First-principles data

r2SCAN run on NaInCr2O8·2H2O [C2/m] finished: magnitude of CQ(In) = 20.7 MHz, highest ν_NQR(In) = 3.41 MHz, EFG tensor eigenvalue Vzz for Cr = 0.49 ×10²¹ V/m², chromium electric field gradient (EFG) asymmetry parameter = 0.72, magnitude of CQ(Cr) = 1.76 MHz, highest ν_NQR(Cr) = 0.953 MHz
r2SCAN+rVV10 run on Y2O3(110) [Ia-3]/InGaSb2(112) [P-4m2] [zincblende (110)] finished: work of interfacial separation = 0.52 J m-2, shortest nearest-neighbour distance across the interface = 2.12 Å, interface dipole barrier = -1.02 eV
r2SCAN+U shifted to the HSE06 gap run on YMnW2O8 [P1] finished: real part of the refractive index at 589 nm with the electric field 40° off the b axis = 2.11, index of refraction at 589 nm along a principal axis tilted 41° from a = 2.39, refractive index (589 nm, 22° from c) = 2.45
r2SCAN run on BeCu2SnTe4 [I-4], -1.6% uniaxial strain along [100] finished: cell volume per atom = 26.9 Å3/atom
r2SCAN run on Ag2Ga3Sn [Cmcm] finished: DOS at the Fermi level (SOC included) = 0.34 per eV per atom
PBEsol run on SrCaMgP2 [Cmc2_1] (remark: doubtful) finished: total (electronic + ionic) dielectric constant = 16.3
Ziman's formula (on r2SCAN's electron-phonon coupling, with PBEsol's spin-orbit correction) run on Na2ScIn3Te6 [P-3m1], spin-orbit: if heavy finished: relative increase in electron-phonon resistivity with temperature at 300 K in r²SCAN (spin-orbit correction included, if any) = 0.341 % per K
r2SCAN run on ordered Hf0.5Ti0.5O2 [Cmmm] (remark: has imaginary modes) finished: most imaginary phonon frequency = -173 1/cm, maximum phonon wavenumber = 828 1/cm
PBEsol+DMFT run on HfMoWN3 [Imm2], at 7.5 GPa finished: largest long-lived d-shell local moment in the paramagnetic state = 0.157 Bohr magnetons, highest instantaneous on-site magnetic moment of the d electrons = 1.672 Bohr magnetons, mass enhancement m*/m = 1.086
HSE06 run on a-La18.18Si18.18O63.64 (at.%), Cu-on-Si substitution (remark: this method missed its lab check; a learned potential made the glass) finished: standard deviation of the vertical 0 → -1 trap level above the valence band edge, taken over sites = 1.17 eV, standard deviation of the vertical -1 → -2 trap level above the valence band edge, taken over sites = 0.32 eV, standard deviation of the vertical -2 → -1 trap level above the valence band edge, taken over sites = 0.30 eV, standard deviation of the vertical -2 → -3 trap level above the valence band edge, taken over sites = 0.28 eV, standard deviation of the vertical -3 → -2 trap level above the valence band edge, taken over sites = 0.31 eV
r2SCAN run on LiCd3PS6 [Cc] finished: occupation n_4d per Cd atom = 10, Cd 4d-band center vs. VBM (occupied states) = -7.38 eV, occupation n_3p per P atom = 2.8, occupation n_3p per S atom = 4.9, S 3p-band center vs. VBM (occupied states) = -1.91 eV
r2SCAN run on Ba2Ag4InGa3 [P-4m2] finished: negative ratio of transverse to axial strain = 0.39, density = 7.04 g cm⁻³, bulk modulus (K) = 53.7 GPa
derived from HSE06, and from the study of a defect (r2SCAN, against HSE06's band edges, with one trapped carrier's self-interaction removed) run on Tm2S3 (thulium sesquisulfide) [P2_1/m], Ca-on-Tm substitution (remark: 4f levels left out) finished: ΔE between dopant acceptor level EA and nearest band edge = 0.21 eV
r2SCAN run on ZrZn5 [Cmmm] finished: real part of the dielectric constant at a wavelength of 633 nm = 0.41, imaginary part of the dielectric constant at a wavelength of 633 nm = 18
r2SCAN+rVV10 run on Ba2PF [P3m1] finished: cell volume per atom = 32.5 Å3/atom
r2SCAN+U run on Mn2ZrGe4O12 [P4/nbm], at 600 K finished: lattice thermal conductivity = 2.4 W/m·K, lattice thermal conductivity κ_pure of isotopically pure material = 2.4 W/m·K, lattice thermal conductivity of a polycrystal with 100 nm grains = 2.0 W/m·K, lattice heat diffusivity = 0.76 mm²/s, constant-volume heat capacity = 3.14 MJ/(m³ K), heat-capacity-weighted anharmonic linewidth (% of frequency) = 4.9
r2SCAN run on Sr2GaGe [Amm2] finished: electronic DOS at the Fermi energy = 0.34 per eV per atom
r2SCAN run on Ruddlesden–Popper GTOS finished: modulus of elasticity in shear = 66 GPa, modulus of elasticity = 171 GPa
AMSET without the carriers' screening of phonons (r2SCAN's bands fitted to HSE06's, with spin-orbit coupling) run on SrGa2N2 [R-3m] finished: ratio of POP to total scattering rate for holes in the pristine crystal at T = 300 K = 98 %, AMSET p-type PF_best/PF_worst at 300 K and the optimal doping for the best axis = 6.4, (S²σ)_max for hole doping along the highest-PF axis (AMSET, T = 300 K) = 13.6 μW/(cm K²), hole conductivity σp from AMSET (10¹⁹ holes/cm³, 300 K) = 183 S/cm, hole mobility at p = 10¹⁹ cm⁻³ and 300 K (AMSET) = 114 cm² V⁻¹ s⁻¹
r2SCAN+D3(BJ) run on YSeI [Pmmn], -3% biaxial strain in the (001) plane finished: lowest ω_opt(Γ) (< 0 if imaginary) = 40.54 1/cm
r2SCAN+rVV10 run on Rb2IBr8 [P-1] finished: me* at 4° from [101] = 3.1 m_e, me* at 22° from [110] = 35 m_e
HISS run on ordered Hf0.5Ti0.5Ge0.25Si1.75 [C2], Al-on-Ge substitution, 1 in 4 finished: average DOS within approximately ±0.4 eV of the Fermi level = 0.264 states/eV per atom
r2SCAN run on LiTlInF6 [P312] finished: effective mass of holes in the a–b plane = 1.6 m_e, c-axis hole mass mh,c = 1.8 m_e
HSE06 run on NiCrF5 [C2/c] finished: density = 3.910 g cm⁻³, ⟨dNN⟩ = 1.903 Å, a-axis lattice constant = 8.431 Å, unit cell dimension b = 6.288 Å, cell parameter along the c axis = 7.330 Å, β (conventional cell) = 115.9 deg